First-principles data

## Zn5OS4 in I-4, carriers: holes
a model fitted to full electron-phonon transport (PBEsol, on bands fitted to HSE06's, with spin-orbit coupling) results
highest direction-averaged hole power factor (PF), modeled by a fit to full matrix elements: 11 μW/(cm K²)